Calculated properties

V$_{6}$P$_{2}$N in C2/m, no. 12
functional: r2SCAN meta-GGA
volume of the unit cell: 212.2 Å³
number of atoms in the cell: 18
volume per atom: 11.79 Å³

NiCu$_{3}$Al$_{6}$ in P3m1, no. 156
functional: PET-OMat-S (machine-learned potential)
conventional cell volume (10 atoms): 145.3 Å³

CdAgBi in P63mc
functional: r2SCAN meta-GGA
volume of the unit cell: 153.5 Å³
number of atoms in the cell: 6

NbCu$_{8}$ in I4/mmm, no. 139
functional: GFN1-xTB (tight binding)
cell volume V (18 atoms): 256.0 Å³

Ga$_{2}$B$_{3}$N$_{5}$ in Cm, no. 8
functional: r2SCAN meta-GGA
conventional cell volume: 157.3 Å³
number of atoms in the cell: 20

CdGeIn4O8 in R3m
functional: rMS-RPBEl
volume of the unit cell (hexagonal axes, 42 atoms): 605.4 Å³
volume per atom: 14.41 Å³

Pd$_{4}$CdSi$_{3}$ in Pmn2$_{1}$, no. 31
functional: r2SCAN meta-GGA
unit-cell volume: 249.6 Å³
number of atoms in the cell: 16

Pd$_{3}$Al in Pm-3m, no. 221
functional: LAK
unit cell volume: 62.16 Å³
number of atoms in the cell: 4

V$_{6}$WFe in P4/mmm, no. 123
functional: r2SCAN meta-GGA
unit cell volume (Z = 1): 104.8 Å³

Si$_{2}$I$_{5}$ in P-1, no. 2
functional: r2SCAN+D4
cell volume V: 579.0 Å³
number of formula units Z: 2
volume per atom: 41.36 Å³

GeCN$_{2}$ in P6$_{3}$/mmc, no. 194
functional: CHGNet 0.3.0 (machine-learned potential)
unit cell volume (8 atoms): 113.3 Å³

lanthanum yttrium manganese silicide La3YMn4Si4 in P4mm
functional: DFT (PBE)
conventional cell volume: 245.4 Å³
number of formula units Z: 1

YSc$_{3}$In$_{2}$N$_{6}$ in P3m1, no. 156
functional: r2SCAN meta-GGA
unit-cell volume: 147.9 Å³
number of formula units Z: 1

Mn$_{5}$Pt in C2/m, no. 12
functional: DFT (PBEsol)
remark: doubtful
volume of the conventional unit cell (Z = 2): 140.9 Å³

EuPdZn in Pnma, no. 62
functional: PBE+U
unit cell volume: 266.8 Å³
number of formula units Z: 4

titanium bismuth scandium oxide TiBiSc2O6 in R3
functional: PET-OMat-S (machine-learned potential)
volume of the unit cell (hexagonal axes): 381.9 Å³
number of atoms in the cell: 30

Cu$_{7}$Ge in Fm-3m, no. 225
functional: optB88-vdW
volume of the conventional unit cell: 397.2 Å³
number of formula units Z: 4

HfZr$_{2}$TiO$_{8}$ in I-4, no. 82
functional: CHGNet 0.3.0+D3(BJ) (machine-learned potential)
unit-cell volume: 266.5 Å³
number of formula units Z: 2
volume per atom: 11.10 Å³

stishovite (SiO2) in P42/mnm
functional: WC
unit cell volume (Z = 2): 47.68 Å³

MgCdSeTe in R3m
functional: BEEF-vdW
unit cell volume (hexagonal axes, 12 atoms): 385.7 Å³

rhombohedral KNbO$_{3}$ in R3m, no. 160
functional: DFT (PBEsol)
unit-cell volume (hexagonal axes, 15 atoms): 192.7 Å³

chalcopyrite AgGaSe$_{2}$
functional: r2SCAN+D3(BJ)
unit cell volume: 391.1 Å³
number of formula units Z: 4

NaLiSn$_{2}$I$_{6}$ in R3, no. 146
functional: DFT (PBEsol)
cell volume (hexagonal axes): 1109 Å³
number of atoms in the cell: 30

PtHg$_{2}$ in P4/mmm, no. 123
functional: r2SCAN meta-GGA
volume of the conventional unit cell: 67.75 Å³
number of formula units Z: 1

cubic CsO$_{4}$Cl in F-43m, no. 216
functional: r2SCAN meta-GGA
unit cell volume: 486.6 Å³
number of formula units Z: 4

Sn$_{2}$TeS$_{6}$ in P-31m, no. 162
functional: r2SCAN+rVV10
cell volume V: 214.2 Å³
number of formula units Z: 1

wurtzite AlP in P6$_{3}$mc, no. 186
functional: SevenNet-l3i5 (machine-learned potential)
unit cell volume: 83.44 Å³
number of formula units Z: 2

Cs$_{3}$TeO$_{4}$Cl in P-43m, no. 215
functional: HSE06 hybrid DFT
unit cell volume: 277.7 Å³
number of formula units Z: 1
volume per atom: 30.85 Å³

Ba$_{2}$ScNbO$_{6}$ in P4/mmm, no. 123
functional: DFT (PBEsol)
cell volume V: 138.4 Å³
number of formula units Z: 1

Mg$_{3}$SeS$_{2}$ in Immm, no. 71
functional: r2SCAN+rVV10
unit cell volume (12 atoms): 220.9 Å³

WVSe$_{3}$Te in P3m1, no. 156
functional: rVV10
conventional cell volume (Z = 2): 269.1 Å³
volume per atom: 22.42 Å³

Ti$_{3}$InO in Cmcm, no. 63
functional: PET-MAD-S 1.6 (machine-learned potential)
unit cell volume: 298.5 Å³
number of atoms in the cell: 20